[lab-measured] I: heat of fusion = 0.082 eV/atom
[lab-measured] Cl (solid): heat of fusion = 0.033 eV/atom
[lab-measured] F (solid): heat of fusion = 0.0027 eV/atom